We ran r2SCAN+rVV10 on monoclinic PdSe3Si (C2/m, No. 12) and found that its electron mass (along b) is 0.32 m_e, its electron mass (at 5° from the normal to the ab plane) is 0.33 m_e and its electron mass (at 5° from a) is 1.5 m_e.

We ran r2SCAN+rVV10 on triclinic C12H12CdN4O5S (P-1, No. 2) and found that its electron mass (at 13° from a) is 4.3 m_e and its electron mass (at 11° from [110]) is 11 m_e.

When triclinic C7H4FeN3O2S2 (P-1, No. 2) is calculated with r2SCAN+rVV10, the electron mass (at 7° from [01−1]) is 21 m_e.

When monoclinic Cl6In2LiTm (P21/c, No. 14) is calculated with r2SCAN+rVV10, the electron mass (along a) is 0.56 m_e, the electron mass (along b) is 0.58 m_e and the electron mass (normal to the ab plane) is 0.92 m_e.